Simulation summary

1. BaIrPH [P4/nmm, #129]: r2SCAN meta-GGA cell volume V 153.1 Å³, number of formula units Z 2, volume per atom 19.14 Å³
2. YbCrTeO6 [P2_12_12, #18]: r2SCAN+U volume of the conventional unit cell (Z = 2) 213.7 Å³
3. V5Ni [Cmmm, #65]: r2SCAN meta-GGA volume of the unit cell (12 atoms) 153.4 Å³, volume per atom 12.78 Å³
4. SrVTe3 [P6_3/mmc, #194]: DFT (PBE) volume of the conventional unit cell 303.5 Å³, number of atoms in the cell 10